[DFT-r2SCAN] PdCuAl3 in P3m1: ΔH_f = -0.5 eV atom⁻¹
[DFT-r2SCAN] Hf₆TaN₈ in Fm3̄m, #225: ΔH_f = -1.8 eV atom⁻¹
[r2SCAN+rVV10] TiP₂S₈ in P4̄n2, #118: ΔH_f = -0.6 eV atom⁻¹
[DFT-r2SCAN] sphalerite zinc telluride: ΔH_f = -0.6 eV atom⁻¹; vs lab value: formation enthalpy -120 kJ/mol (zincblende (B3), 298 K)
[RPBE] Eu₉MgB₂₀O₄₁S₂ in P6₃/m, #176 (remark: it relaxed far from the starting structure): ΔH_f = -2.5 eV atom⁻¹
[SG4] Au₂CdSiSe₂Te₂ in Fmm2, #42: ΔH_f = -0.1 eV atom⁻¹
[DFT-r2SCAN] CsTe3I in C2/m: ΔH_f = -0.6 eV atom⁻¹
[DFT-r2SCAN] KPtBi₂ in R3m, #160: ΔH_f = -0.4 eV atom⁻¹
[r2SCAN+rVV10] C₄H₁₄CdCl₂N₂O₅S in P2₁, #4: ΔH_f = -0.7 eV atom⁻¹
[DFT-r2SCAN] Sr2Ca2Sb2O in I4/mmm: ΔH_f = -1.9 eV atom⁻¹
[DFT-r2SCAN] La2Co2GeSi in P4mm: ΔH_f = -0.6 eV atom⁻¹
[DFT-PBEsol] NaBaOH in P4/nmm: ΔH_f = -1.4 eV atom⁻¹
[DFT-PBEsol] Na₂FeO₂ in P3̄m1, #164 (remark: not the ground state): ΔH_f = -1.1 eV atom⁻¹
[DFT-r2SCAN] Li₄Mn₄CN₂S in P4/mmm, #123: ΔH_f = -0.6 eV atom⁻¹
[DFT-r2SCAN] SrYBO₄ in P2₁/m, #11: ΔH_f = -3.3 eV atom⁻¹
[DFT-r2SCAN] Li₇O₂ in P2₁/m, #11: ΔH_f = -1.2 eV atom⁻¹